Computed values

- cubic Ba1 Mg1 O6 Sr1 Te1 (F-43m): r2SCAN cell volume (Z = 4) 518.8 Å³
- rhombohedral Ca1 Cu2 Ga4 Pd1 (R-3m): r2SCAN volume of the conventional unit cell (hexagonal axes) 410.6 Å³, number of atoms in the cell 24
- monoclinic Br1 In1 Se1 (C2/m): r2SCAN+rVV10 cell volume V 337.0 Å³, number of formula units Z 4, volume per atom 28.08 Å³
- Al2TeSe (R3m): r2SCAN+D3(BJ) cell volume (hexagonal axes) 336.0 Å³, number of formula units Z 3, volume per atom 28.00 Å³